First-principles data

triclinic Au(SeO3)Cl (P-1, no. 2), Au-site vacancy, Wyckoff position 1a at (0, 0, 0), chemical potentials set by the host's decomposition phases by r2SCAN+rVV10 with HSE06 band edges (remark: further charges may be stable) => formation energy with Fermi level in mid gap 3.80 eV
BiIn2GaS6 (P21/m), Bi vacancy, in the growth that favours it most by r2SCAN+rVV10 with HSE06 band edges => formation energy with Fermi level in mid gap 1.60 eV
orthorhombic magnesium tin oxide (MgSn2O3) (Pnma, no. 62), Ce dopant on a Sn site, Wyckoff 4c, x = 0.36, y = 0.25, z = 0.83, in the chemical potential limit that most favors the defect by r2SCAN with HSE06 band edges => formation energy with Fermi level in mid gap 2.06 eV
monoclinic Ag2HgGeS4 (Pc, no. 7), H interstitial, at the chemical potential limit most favorable to the defect by r2SCAN with HSE06 band edges => formation energy with Fermi level in mid gap 0.79 eV
kesterite Ag2ZnSnTe4, Sm dopant on an Ag site, Wyckoff 2c, x = 0, y = 0.5, z = 0.25, in the chemical potential limit that most favors the defect by r2SCAN+rVV10 with HSE06 band edges (remark: further charges may be stable) => formation energy with Fermi level in mid gap 2.66 eV
tetragonal NdOCl (P4/nmm, no. 129), Mg dopant on a Nd site, at the chemical potential limit most favorable to the defect by r2SCAN with HSE06 band edges (remark: further charges may be stable) => formation energy with Fermi level in mid gap 0.50 eV
tetragonal BiCuOSe (P4/nmm, no. 129), N dopant on a Se site, at the chemical potential limit most favorable to the defect by r2SCAN with HSE06 band edges => formation energy with Fermi level in mid gap 3.41 eV
monoclinic Ag2Ga2Te3Se (C2, no. 5), Ag-site vacancy, at the chemical potential limit most favorable to the defect by r2SCAN+rVV10 with HSE06 band edges => formation energy with Fermi level in mid gap 0.02 eV
rock-salt BaTe (Fm-3m, no. 225), La dopant on a Ba site, at the chemical potential limit most favorable to the defect by r2SCAN+rVV10 with HSE06 band edges => formation energy with Fermi level in mid gap -0.73 eV
OsGa3 (P42/mnm), Si on Ga's site, site 8j at 0.35 0.35 0.27, in the growth that favours it most by r2SCAN with HSE06 band edges => formation energy with Fermi level in mid gap 0.28 eV
monoclinic BaGa2Ge2O8 (P21/c, no. 14), H interstitial, at the chemical potential limit most favorable to the defect by r2SCAN with HSE06 band edges => formation energy with Fermi level in mid gap 0.24 eV
triclinic Ca5Ge3O11 (P-1, no. 2), Ca-site vacancy, Wyckoff 2i, x = 0.0, y = 0.03, z = 0.24, growth conditions giving the defect its lowest formation energy by r2SCAN with HSE06 band edges => formation energy with Fermi level in mid gap 1.88 eV